* C2K2O6Pb in No. 166: r2SCAN meta-GGA volume 15 Å³ per atom
* NiSiV in No. 12: GGA-PBEsol volume 12 Å³ per atom